Simulation summary

Compound  Space group  experiment  Theory  Result
hexagonal Nb2Mn3Ir intermetallic  P6_3/mmc, hexagonal  -  r2SCAN  shear modulus 104 GPa; Young's modulus 259 GPa; Poisson ratio 0.24; density 10.1 g/cm³; hydrostatic bulk modulus 164 GPa; universal anisotropy index 0.05
tetragonal Ru2BaBP  I4mm, tetragonal  -  r2SCAN  shear modulus 51.6 GPa; Young's modulus 131 GPa; Poisson ratio 0.27; density 6.72 g/cm³; hydrostatic bulk modulus 88.8 GPa; universal anisotropy index 2.0
KAg3Mn(CN)6  P312  -  r2SCAN  shear modulus 8.2 GPa; Young's modulus 22.4 GPa; Poisson ratio 0.36; density 2.93 g/cm³; hydrostatic bulk modulus 14.7 GPa; universal anisotropy index 9.2
perovskite MnEuO3  -  bulk modulus = 185 GPa (orthorhombic distorted perovskite, powder, 298 K, Birch-Murnaghan fit, synchrotron high-pressure XRD)  r²SCAN+U  shear modulus 78.4 GPa; Young's modulus 205 GPa; Poisson ratio 0.31; density 7.44 g/cm³; hydrostatic bulk modulus 175 GPa; universal anisotropy index 0.27
orthorhombic La3Ni4P4 (lanthanum nickel phosphide)  Immm, orthorhombic  -  r2SCAN  shear modulus 70.3 GPa; Young's modulus 177 GPa; Poisson ratio 0.25; density 6.76 g/cm³; hydrostatic bulk modulus 120 GPa; universal anisotropy index 0.16
orthorhombic Sr4MgAg3 intermetallic  Pmm2, orthorhombic  -  r2SCAN  shear modulus 12.1 GPa; Young's modulus 31.5 GPa; Poisson ratio 0.30; density 4.33 g/cm³; hydrostatic bulk modulus 26.3 GPa; universal anisotropy index 0.71
hexagonal Hf3Ir2Sn3 intermetallic  P-62m, hexagonal  -  r2SCAN  shear modulus 63.3 GPa; Young's modulus 166 GPa; Poisson ratio 0.31; density 13.4 g/cm³; hydrostatic bulk modulus 147 GPa; universal anisotropy index 0.19
tetragonal ScNiBa3GeO4  P4/nmm, tetragonal  -  r²SCAN+rVV10  shear modulus 41 GPa; Young's modulus 106 GPa
Th2C2As  C2/c  -  r2SCAN  shear modulus 53 GPa; Young's modulus 136 GPa
orthorhombic Au2ZnAl6 intermetallic  Immm, orthorhombic  -  r2SCAN  shear modulus 51.1 GPa; Young's modulus 132 GPa; Poisson ratio 0.29; density 6.45 g/cm³; hydrostatic bulk modulus 106 GPa; universal anisotropy index 0.52
orthorhombic Zr6AgBi intermetallic  Fmmm, orthorhombic  -  r2SCAN  shear modulus 36.7 GPa; Young's modulus 97.7 GPa; Poisson ratio 0.33; density 7.97 g/cm³; hydrostatic bulk modulus 96.5 GPa; universal anisotropy index 1.4
cubic Nb6IrGa intermetallic  Pm-3, cubic  -  r2SCAN  shear modulus 92.7 GPa; Young's modulus 241 GPa; Poisson ratio 0.30; density 9.95 g/cm³; hydrostatic bulk modulus 203 GPa; universal anisotropy index 0.31
monoclinic ordered CsInTe0.5S1.5  C2/c, monoclinic  -  r²SCAN+rVV10  shear modulus 10 GPa; Young's modulus 28 GPa
hexagonal ScHf3Zr2 intermetallic  P-62m, hexagonal  -  r2SCAN  shear modulus 55 GPa; Young's modulus 139 GPa
monoclinic Ca3PdSi3 (calcium palladium silicide)  C2/m, monoclinic  -  r2SCAN  shear modulus 43 GPa; Young's modulus 106 GPa
orthorhombic La4IrGe3 (lanthanum iridium germanide)  Pmm2, orthorhombic  -  r2SCAN  shear modulus 24.3 GPa; Young's modulus 65.5 GPa; Poisson ratio 0.35; density 7.62 g/cm³; hydrostatic bulk modulus 70.6 GPa; universal anisotropy index 1.0